crystal, symmetry, system, theory, remark, result
CdBa2F6, Immm, -, DFT-PBEsol, -, calculated band gap 4.71 eV
La2Cu4GaSi3, P-4m2, -, DFT-r2SCAN, -, Ga quadrupolar coupling constant CQ (absolute value) 36.3 MHz; highest nuclear quadrupole resonance frequency of gallium 18.1 MHz
Bi4Ti3O12, Pc, -, DFT-r2SCAN, -, mean Bader basin volume V_Bader of Bi 17.7 Å³; mean Bader basin volume V_Bader of Ti 7.1 Å³; mean Bader basin volume V_Bader of O 12.8 Å³
CuAlBr4, P-42c, holes, r2SCAN+SOC, "The holes are so heavy that they may hop rather than move in bands, which the calculation assumes", max. power factor/τ (T = 600 K) 7.7 ×10¹⁰ W/(m K² s); max. power factor/τ (T = 900 K) 7.3 ×10¹⁰ W/(m K² s)
"P-AuBr(001) covered by antifluorite K2Te(110), lattice match 2", -, -, r2SCAN+rVV10, -, work of separation (WoS) 0.241 J/m²; shortest film–substrate distance 3.15 Å; interfacial dipole -0.671 eV
BiSiTe3, R-3, electron transport, r2SCAN+SOC, "The undoped crystal's own electrons and holes change the coefficient by 10 μV/K or more up to 10¹⁸ per cm³ at 600 K and up to 10¹⁹ at 900 K, and the second set's often at heavier doping and lower temperature too. Those values hang on the gap, and on giving electrons and holes the same relaxation time. r2SCAN usually makes a gap too narrow. HSE06 gives these bands a gap of 0.39 eV", Seebeck coefficient at 600 K and a carrier concentration of 1e+18 cm⁻³ -274 μV/K; Seebeck coefficient at 600 K and a carrier concentration of 1e+19 cm⁻³ -238 μV/K; Seebeck coefficient at 600 K and a carrier concentration of 1e+20 cm⁻³ -126 μV/K; Seebeck coefficient at 600 K and a carrier concentration of 1e+21 cm⁻³ -44 μV/K
rhombohedral KHoS2(0001) covered by orthorhombic SrSi6N8(010), -, -, r2SCAN+rVV10, -, work of separation (WoS) 0.213 J/m²; shortest film–substrate distance 2.96 Å; interfacial dipole 1.75 eV
Ta0.5Cr0.5, Im-3m, configurationally random alloy, DFT-r2SCAN, -, formation energy per atom 0.18 eV per atom